[r2SCAN+U] RbCr(SO4)2 (P-3), at a temperature of 300 K: median group velocity vg of the heat carriers = 2.8 km/s
[HSE06] Li6CdGe3Te2Se4S4 (C2): theoretical Eg = 2.8 eV
[r2SCAN+DMFT at 600 K with a fixed double counting] Mn3Al4 (Immm): daylight transmittance of a 10 nm film of the metal from dynamical mean-field theory = 20 %, paramagnetic gap from the DMFT optics calculation = 0.0 eV, ∫σ_DMFT(ω)dω/∫σ_band(ω)dω for ħω below 0.5 eV = 104 %, DMFT absorption coefficient at 5000 nm = 21.4 per μm, reflectivity at 5000 nm (DMFT) = 79 %, share of incident solar energy absorbed by a flat surface in DMFT = 43.2 %
[r2SCAN] TiCuSi2 (I4/mmm): atomic volume = 14 Å^3/atom